DFT results

Within r2SCAN+rVV10, C6H8N2O4 in P21/c is found to have a CBM effective mass of 6.40 m_e.
The (01-11) surface plane of BaCoO₂ in P3₁21, No. 152 was studied in r2SCAN+rVV10, where its surface formation energy equals 0.9 J/m2.
ZnB₂S₄O₁₆ in P2₁/c, No. 14 was studied in DFT (r2SCAN), where its calculated band gap Eg equals 6.2 eV.
Within rVV10, La₄Ge₂Br₃Cl in Cm, No. 8 (remark: doubtful) is found to have a CBM effective mass of 0.32 m_e.
Within r2SCAN+rVV10, Ba₂SnS₄ in P2₁/c, No. 14 is found to have a Ba root mean square displacement (1D RMSD) at 0 K of 0.044 Å, a Sn root mean square displacement (1D RMSD) at 0 K of 0.040 Å and a S root mean square displacement (1D RMSD) at 0 K of 0.059 Å.
Hf₃Cu₄Ga₄ in Immm, No. 71 was studied in DFT (r2SCAN), where its number of electrons in occupied 4p states per Ga atom equals 2.7 and its mean energy of the filled gallium 4p states measured from the Fermi level equals -2.91 eV.
Within r2SCAN+rVV10, HgNiPaSe₃ in P-1, No. 2 is found to have an E(VB) − E(VB−1) in the spin channel of the valence-band maximum of 0.03 eV.
Within r2SCAN+SOC, LaMnSbO in P4/nmm, No. 129 is found to have a magnetic anisotropy energy density of 0.59 MJ/m³ and a magnetocrystalline anisotropy (MCA) of 0.32 meV per magnetic atom.